We ran r2SCAN+rVV10 on MgRbAsCl$_6$ (space group P312) and found that its occupied Cl 3p band center relative to the valence band maximum is -1.98 eV.